Calculated properties

Task: estimate the r²SCAN-L result for Co2AuCu2In [P3m1] (at p = 16 GPa).
Answer: calculated bandgap energy 0.00 eV

Task: estimate the r2SCAN meta-GGA result for K4RuH6 [R-3c].
Answer: calculated bandgap energy 1.28 eV

Task: estimate the r2SCAN meta-GGA result for Sc3Mg3Pd2 [P-62m].
Answer: calculated bandgap energy 0.00 eV

Task: estimate the HSE06 hybrid DFT result for Sr2Ca4TeSe5 [C2] ([100], [010] shear strain component = +2.25%).
Answer: calculated bandgap energy 2.80 eV

Task: estimate the HSE06 hybrid DFT result for a substitutionally disordered alloy of As0.25Al1.75O3 [R-3c].
Answer: calculated bandgap energy 4.13 eV

Q: What does HSE06 hybrid DFT give for Rb3Na2NpF9 [P-3m1]?
A: The calculated bandgap energy is 4.18 eV.

Q: What does HSE06 hybrid DFT give for CaTiO3 [R-3]?
A: The calculated bandgap energy is 5.43 eV.
Experiment gives CaTiO3 (Pnma) a band gap of 3.5 eV (approximate value).

Task: estimate the HSE06 hybrid DFT result for AgMgAlCl6 [P-31c].
Answer: calculated bandgap energy 4.66 eV

Q: What does HSE06 hybrid DFT give for Fr2Bi2O5 [P1]?
A: The calculated bandgap energy is 3.12 eV.

Q: What does HSE06 hybrid DFT give for Li3Mn2(HP2O7)(P2O7) [P1]?
A: The calculated bandgap energy is 5.44 eV.

Task: estimate the HSE06 hybrid DFT result for NaMoCl6 [P42/m].
Answer: calculated bandgap energy 1.43 eV

Q: What does WC give for ordered Zr0.5Ti0.5GeO4 [Immm]?
A: The calculated bandgap energy is 1.21 eV.

Task: estimate the HSE06 hybrid DFT result for NiFe2(PO4)2 [P21/c].
Answer: calculated bandgap energy 3.56 eV

Task: estimate the r2SCAN meta-GGA result for ZrRhAu [P6_3/mmc].
Answer: calculated bandgap energy 0.00 eV

Task: estimate the HSE06 hybrid DFT result for RbTlAgF3 [P2_1/m].
Answer: calculated bandgap energy 2.27 eV

Q: What does HSE06 hybrid DFT give for Li2CdCoF6 [R3]?
A: The calculated bandgap energy is 4.34 eV.

Task: estimate the DD-RSH-CAM result for K2PCl5 [I4mm].
Answer: calculated bandgap energy 5.48 eV

Q: What does DFT (PBEsol) give for LaAu4Ag [F-43m]?
A: The calculated bandgap energy is 0.00 eV.

Task: estimate the HSE06 hybrid DFT result for Cs2NaBi [Cmcm].
Answer: calculated bandgap energy 0.67 eV

Q: What does HSE06+D3(BJ) give for CdI2-type SnSe2 (uniaxially strained by +1% along [0001])?
A: The calculated bandgap energy is 1.32 eV.
Measurements on unstrained SnSe2 (P-3m1) find a band gap of 1.05 eV (approximate value).

Q: What does r2SCAN meta-GGA give for Mo2GeC [P63/mmc]?
A: The calculated bandgap energy is 0.00 eV.

Task: estimate the r²SCAN+SOC result for ordered InP0.25Sb0.75 [R3m] (-1.5% isotropic strain within the (0001) plane) (remark: doubtful: so small a gap may close between the k-points).
Answer: calculated bandgap energy 0.02 eV

Task: estimate the vdW-DF3-opt2 result for Cs3Au2Br [Immm] (at 2 GPa).
Answer: calculated bandgap energy 2.30 eV

Task: estimate the HSE06 hybrid DFT result for C9H6N2OS2 [P-1].
Answer: calculated bandgap energy 2.55 eV

Task: estimate the HSEsol result for a (010)-oriented NiCu2Sn4 surface [C2/m] (10.3 Å thick film).
Answer: calculated bandgap energy 0.00 eV

Q: What does HSE06 hybrid DFT give for GdTlPo2 [R-3m]?
A: The calculated bandgap energy is 0.80 eV.

Task: estimate the HSE06 hybrid DFT result for CaPr2S3 [P-3m1] (same cell size and shape as CaLu2S3).
Answer: calculated bandgap energy 0.00 eV

Q: What does HSE06 hybrid DFT give for CuSe3O9 [Cc]?
A: The calculated bandgap energy is 3.78 eV.

Q: What does HSE06 hybrid DFT give for EuBi2O4Br [P4/mmm]?
A: The calculated bandgap energy is 2.23 eV.

Q: What does r2SCAN meta-GGA give for Ir7Ni5 [Pmm2] (same cell size and shape as Co7Ni5)?
A: The calculated bandgap energy is 0.00 eV.

Q: What does HSE06 hybrid DFT give for Li3TeSe3Cl [R3m]?
A: The calculated bandgap energy is 2.57 eV.

Q: What does HSE06 hybrid DFT give for La2FeIr4Sn3 [P-4m2]?
A: The calculated bandgap energy is 0.00 eV.